DFT results

## AlVO4 (space group C2/m)
DFT (PBEsol) results
static dielectric constant ε_0: 21.9

## Al3 Ga4 N4 P3 (space group #44)
MACE-MPA-0 (machine-learned potential) results
enthalpy of formation: -0.49 eV per atom

## Cu3 Si1 Sr4 (space group #187)
DFT (r2SCAN) results
mean interband contribution to Im ε between 800 and 2500 nm: 27.2
volume-normalized absorption cross-section of a small spherical particle in water, averaged over λ = 700–1350 nm: 8.4 μm² per μm³
volume-normalized absorption cross-section of a small spherical particle in water, averaged over λ = 400–700 nm: 41.7 μm² per μm³

## B2 Fe4 Mn1 P1 (space group #140), neutral missing B atom, B-rich conditions
DFT (r2SCAN) results
energy of formation with atoms fixed at their unrelaxed positions: 1.40 eV
ΔM_net: 0.5 μB